Calculated properties

Q: What does DFT-r2SCAN give for V3W6Mo2 in C2/m?
A: The volume per atom is 15 Å3/atom.

Q: What does PET-OMat-S (machine-learned potential) give for HfPdMn in I4mm?
A: The volume per atom is 17 Å3/atom.

Q: What does DFT-r2SCAN give for IrCoScSi2 in #119?
A: The volume per atom is 15 Å3/atom.

Task: estimate the DFT-r2SCAN result for UNa2F8 in #139.
Answer: volume per atom 14 Å3/atom